With DFT (PBEsol), we obtain for Sr4PbTe5 (I4/m) a mean electronic dielectric constant ε∞ of 8.040, a directionally averaged long-wavelength refractive index of 2.836 and an extraordinary minus ordinary refractive index of 0.305.

With r2SCAN meta-GGA, we obtain for InGa8Al2 (C2/m) a mean atomic volume of 19.7 Å^3/atom.

Calculations on AgScSnS4 (Imma) with HSE06 with spin–orbit coupling yield an intrinsic Seebeck coefficient at 600 K with DOS scattering of -758 μV K⁻¹ and an intrinsic Seebeck coefficient at 900 K with DOS scattering of -503 μV K⁻¹.

With r²SCAN+rVV10, we obtain for amorphous Al55Hf40Sr5 oxide (remark: a learned potential made the glass; this method failed its lab check; its conductivities tend to be low) a κAF at 600 K of 1.09 W/m-K.

With r2SCAN meta-GGA, we obtain for BaLa2CoS5 (I4/mcm) an incompressibility of 63 GPa.

Calculations on Zn2NiWO6 (P21/c) with r²SCAN+U yield a number of electrons in occupied 2p states per O atom of 5.1 and a mean energy of the filled oxygen 2p states measured from the valence band edge of -3.04 eV.

Calculations on ordered Nb2W2.5Mo0.5 (P4/mmm) with DFT (PBEsol) yield a near-Fermi-level density of states (DOS, window half-width ≈ 0.2 eV) of 0.490 states/eV per atom.

With r²SCAN+rVV10 with HSE06 band edges, we obtain for Cu (111)/YBO3 (100) (remark: this method failed a lab check: a barrier's change between two metals on one substrate) an n-type SBH of 3.22 eV and a p-type SBH of 3.90 eV.

Calculations on K3SbO4 (Imm2) with HLE16 yield a calculated band gap of 3.64 eV.

Calculations on Cs2AgHgCl5 (Cmc21) with r²SCAN+rVV10 yield a number of electrons in occupied 5p states per Cs atom of 6.0, a mean energy of the filled cesium 5p states measured from the valence band edge of -6.74 eV, a number of electrons in occupied 4d states per Ag atom of 9.9, a mean energy of the filled silver 4d states measured from the valence band edge of -1.63 eV, a number of electrons in occupied 5d states per Hg atom of 10 and a mean energy of the filled mercury 5d states measured from the valence band edge of -5.72 eV.

With r2SCAN meta-GGA, we obtain for the (11-20) surface of SrPuO4 (R-3m) (5.8 Å film) a largest local magnetic moment (spin contribution) of 3.296 μ_B.

With r2SCAN meta-GGA, we obtain for Nd3NbO7 (Pnma) (at 300 K) a frequency below which phonons contribute 50% of κL of 53 cm⁻¹ and a frequency below which phonons contribute 90% of κL of 205 cm⁻¹.

With r2SCAN meta-GGA, we obtain for K4Na2Pd(HIO6)2·8H2O (P-1) a B/G of 3.35, a longitudinal sound velocity of 4.10 km/s, a transverse speed of sound of 1.89 km/s, a vm of 2.13 km/s, a T_Debye of 288 K and a minimum lattice thermal conductivity of 0.90 W/m-K.

Calculations on TiCo4Pt (F-43m) (-1.5% equibiaxial strain in (111)) with DFT-LDA yield a magnetization M of 0.76 μB per atom.

Calculations on a N dopant on a S site (NS) in Ba2Cu2Cd2S5 (C2/m) (Wyckoff 4i, x = 0.13, y = 0, z = 0.44, growth conditions giving the defect its lowest formation energy) with r²SCAN with HSE06 band edges yield a formation energy at the VBM for charge state +1 of 3.35 eV, a formation energy at the VBM for charge state 0 of 3.66 eV and a formation energy at the VBM for charge state -1 of 4.36 eV.

With r²SCAN+rVV10, we obtain for C8H10CdCl2N4 (Pc) a number of electrons in occupied 1s states per H atom of 0.7, a mean energy of the filled hydrogen 1s states measured from the valence band edge of -5.71 eV, a number of electrons in occupied 3p states per Cl atom of 5.7 and a mean energy of the filled chlorine 3p states measured from the valence band edge of -1.18 eV.

With r2SCAN meta-GGA, we obtain for Rh4Zn3Sn (R-3m) an interband imaginary permittivity ε″ at 3 eV of 10 and an interband imaginary permittivity ε″ at 5 eV of 4.5.

With r²SCAN with HSE06 band edges, we obtain for a dysprosium substitutional on indium in CuPt-type InGaP2 (growth conditions most conducive to defect formation) a formation energy at the VBM for charge state 0 of 2.03 eV and a formation energy at the VBM for charge state -1 of 4.34 eV.

With HSE06 hybrid DFT, we obtain for Sr2CoScPO3 (P4/nmm) a max. abs. magnetic moment per Co atom (within atomic spheres) of 0.90 μ_B.

With r2SCAN meta-GGA, we obtain for Yb3Al5O12 (Ia-3d) a main component Vzz of the EFG tensor at O of 2.08 ×10²¹ V/m², an O quadrupolar asymmetry parameter ηQ of 0.92, an unsigned quadrupole coupling constant (QCC) of O of 1.29 MHz and a highest zero-field quadrupole resonance frequency of the O nuclei of 0.346 MHz.

Calculations on NdAg2Si2 (I4/mmm) with r2SCAN meta-GGA yield an unscreened Drude ħω_p of 4.49 eV, a lowest unscreened intraband plasma energy over electric-field directions of 4.31 eV, a lowest plasmon energy ħω_pl of 14.47 eV, a fraction of incident sunlight absorbed by an opaque specimen of 47 %, a daylight transmittance of a 10 nm film of 31 % and a hyperbolic bandwidth of 0.00 eV.

Calculations on tavorite LiV(PO4)F with r²SCAN+U yield an energy above the hull (EAH) of 0.0 meV atom⁻¹ and a ρ_calc of 3.26 g/cm³.

With r2SCAN meta-GGA, we obtain for Ba4O2TeSe (Amm2) a photon energy at which the absorption coefficient reaches 10 μm⁻¹ of 3.462 eV, a R at 589 nm of 16.40 %, a refractive index at 589 nm of 2.361, an extinction coefficient at 589 nm of 0.005, a refractive index at 193 nm of 1.675 and an extinction coefficient at 193 nm of 1.368.

With r2SCAN meta-GGA, we obtain for the Mo3In–SiO2 interface (remark: a learned potential made the glass) a metal gate effective work function of 4.210 eV, a Φm of the separated electrode of 4.268 eV and an unrelaxed interfacial separation energy per unit area of 0.307 J/m^2.